crystal	space group	functional	N(EF) [per eV per atom]
Mg14CrCu	P-6m2	r2SCAN	0.33
tetragonal SrRh2SnBi intermetallic	P4/nmm	r2SCAN	0.67
Sc2Rh3Zn	P-3m1	r2SCAN	0.23
rhombohedral yttrium tin bismuth telluride (Y8SnBi3Te4)	R-3m	r2SCAN+rVV10	0.36
orthorhombic vanadium iron boride (V2FeB2)	Immm	r2SCAN	0.43
hexagonal YAuZn intermetallic	P63/mmc	r2SCAN	0.64
monoclinic La6RuIr2 intermetallic	P21/c	r2SCAN	0.85
tetragonal Ta4NbMn intermetallic	P4/mmm	r2SCAN	0.82
tetragonal magnesium ruthenium arsenide (Mg2Ru2As)	P4/mbm	r2SCAN	0.28
tetragonal calcium iron boride (CaFeB)	P4/nmm	r2SCAN+rVV10	0.56
In3Te	P4/mmm	r2SCAN+rVV10	0.30
tetragonal CuAl2 intermetallic	I4/mmm	r2SCAN	0.34
tetragonal CaAu5In intermetallic	I-4m2	r2SCAN	0.31
orthorhombic Hf4PdZn intermetallic	Cmmm	r2SCAN	0.38
hexagonal scandium zirconium palladium telluride (Sc3Zr3PdTe2)	P-62m	r2SCAN	0.70
hexagonal nickel tin germanide (Ni2SnGe)	P-6m2	r2SCAN	0.48
tetragonal Mg2Au2In intermetallic	P4/mbm	r2SCAN	0.27
orthorhombic CaLaMg4Pt2 intermetallic	Amm2	r2SCAN	0.59
trigonal ruthenium iridium oxide (Ru2IrO6)	P321	r2SCAN	0.36
cubic EuNi2 intermetallic	Fd-3m	r2SCAN	1.25
orthorhombic Sr3Au5 intermetallic	Cmcm	r2SCAN	0.33
tetragonal YMg6Zn2 intermetallic	P4/mmm	r2SCAN	0.52
rhombohedral MgPd3In3 intermetallic	R-3m	r2SCAN	0.39
tetragonal Ba2MgAu4Al3 intermetallic	P-4m2	r2SCAN	0.70